First-principles data

Formula & Symmetry & measured & Functional & Remark & Result \\
\hline
lithium hydrogen tartrate & P2$_1$, No. 4 & - & r2SCAN+rVV10 & - & E_above_hull 132 meV/atom; cohesive energy 4.85 eV atom⁻¹; ρ$_{calc}$ 1.78 g/cm^3 \\
C$_3$H$_{10}$ClNO$_3$ & P2$_1$2$_1$2$_1$, No. 19 & - & r2SCAN+rVV10 & - & E_above_hull 99 meV/atom; cohesive energy 4.07 eV atom⁻¹; ρ$_{calc}$ 1.37 g/cm^3 \\
CuFeIBr$_3$ & P1, No. 1 & - & r2SCAN+U+rVV10 & - & E_above_hull 91 meV/atom; ρ$_{calc}$ 4.52 g/cm^3; ΔE$_f$ with SOC -0.471 eV atom⁻¹ \\
Ba2YWO6 & P42/m & - & r2SCAN+U & - & E_above_hull 0.0 meV/atom; ρ$_{calc}$ 7.15 g/cm^3 \\
MgRhF$_6$ & C2/m, No. 12 & - & r2SCAN+rVV10 & - & E_above_hull 47 meV/atom; cohesive energy 4.11 eV atom⁻¹; ρ$_{calc}$ 4.17 g/cm^3 \\
KLiSb$_2$Cl$_8$ & P-1, No. 2 & - & r2SCAN+rVV10 & - & E_above_hull 58 meV/atom; cohesive energy 2.98 eV atom⁻¹; ρ$_{calc}$ 2.81 g/cm^3; ΔE$_f$ with SOC -1.419 eV atom⁻¹ \\
La$_2$GeRuO$_8$ & C2, No. 5 & - & DFT-r2SCAN & - & E_above_hull 20 meV/atom; cohesive energy 5.80 eV atom⁻¹; ρ$_{calc}$ 5.99 g/cm^3 \\
KCu$_2$P$_2$S$_6$ & C2/m, No. 12 & - & r2SCAN+rVV10 & - & E_above_hull 73 meV/atom; cohesive energy 3.65 eV atom⁻¹; ρ$_{calc}$ 2.69 g/cm^3 \\
KAsS$_3$ & P2$_1$, No. 4 & - & r2SCAN+rVV10 & - & E_above_hull 0.0 meV/atom; cohesive energy 3.27 eV atom⁻¹; ρ$_{calc}$ 2.69 g/cm^3 \\
titanium disulfide & R-3m, No. 166 & TiS2 (P-3m1): cohesive energy 4.94 eV per atom (heats of formation); TiS2 (hexagonal, P-3m1): density 3.22 g/cm³ & r2SCAN+rVV10 & - & E_above_hull 5 meV/atom; cohesive energy 5.20 eV atom⁻¹; ρ$_{calc}$ 3.16 g/cm^3 \\
Dy$_4$Bi$_2$S$_9$ & Pnma, No. 62 & - & DFT-r2SCAN & 4f levels left out & E_above_hull 49 meV/atom; ρ$_{calc}$ 6.70 g/cm^3; ΔE$_f$ with SOC -1.660 eV atom⁻¹ \\
NaNbN$_2$ & R-3m, No. 166 & - & DFT-r2SCAN & - & E_above_hull 12 meV/atom; cohesive energy 5.26 eV atom⁻¹; ρ$_{calc}$ 5.02 g/cm^3 \\
Cs$_2$ScGaTe$_4$ & Fddd, No. 70 & - & r2SCAN+rVV10 & - & E_above_hull 66 meV/atom; cohesive energy 3.48 eV atom⁻¹; ρ$_{calc}$ 4.41 g/cm^3; ΔE$_f$ with SOC -1.120 eV atom⁻¹ \\
Ca2Fe7O11 & C2/m & - & r2SCAN+U & - & E_above_hull 13 meV/atom; ρ$_{calc}$ 5.03 g/cm^3 \\
Na$_3$LaCe$_2$S$_6$ & C2/m, No. 12 & - & r2SCAN+rVV10 & - & E_above_hull 0.0 meV/atom; cohesive energy 4.99 eV atom⁻¹; ρ$_{calc}$ 3.82 g/cm^3 \\
BaCaSn & Pnma, No. 62 & - & DFT-r2SCAN & - & E_above_hull 0.0 meV/atom; cohesive energy 3.29 eV atom⁻¹; ρ$_{calc}$ 4.30 g/cm^3; ΔE$_f$ with SOC -0.827 eV atom⁻¹ \\
Rb$_3$HgPd$_2$F$_9$ & P-3m1, No. 164 & - & DFT-r2SCAN & - & E_above_hull 13 meV/atom; cohesive energy 3.40 eV atom⁻¹; ρ$_{calc}$ 5.53 g/cm^3; ΔE$_f$ with SOC -2.138 eV atom⁻¹ \\
K$_2$PtTeS & Imm2, No. 44 & - & r2SCAN+rVV10 & - & E_above_hull 43 meV/atom; cohesive energy 3.69 eV atom⁻¹; ρ$_{calc}$ 5.19 g/cm^3; ΔE$_f$ with SOC -0.964 eV atom⁻¹ \\
LuCuOS & P4/nmm, No. 129 & - & DFT-r2SCAN & - & E_above_hull 61 meV/atom; cohesive energy 5.69 eV atom⁻¹; ρ$_{calc}$ 8.17 g/cm^3 \\
Na$_3$CdIn$_3$Br$_8$ & R-3m, No. 166 & - & r2SCAN+rVV10 & - & E_above_hull 48 meV/atom; cohesive energy 2.81 eV atom⁻¹; ρ$_{calc}$ 4.10 g/cm^3 \\
C4H6FN3Zn & I-42d & - & r2SCAN+rVV10 & - & E_above_hull 111 meV/atom; cohesive energy 4.51 eV atom⁻¹; ρ$_{calc}$ 2.09 g/cm^3 \\
RbHgInBr4 & C2/m & - & r2SCAN+rVV10 & - & E_above_hull 82 meV/atom; cohesive energy 2.54 eV atom⁻¹; ρ$_{calc}$ 4.58 g/cm^3; ΔE$_f$ with SOC -1.077 eV atom⁻¹ \\
Er(SeO$_3$)Cl & Pnma, No. 62 & - & DFT-r2SCAN & 4f levels left out & E_above_hull 0.0 meV/atom; ρ$_{calc}$ 5.05 g/cm^3 \\
CaSe$_4$Br$_6$ & P-1, No. 2 & - & r2SCAN+rVV10 & - & E_above_hull 44 meV/atom; cohesive energy 2.64 eV atom⁻¹; ρ$_{calc}$ 4.23 g/cm^3 \\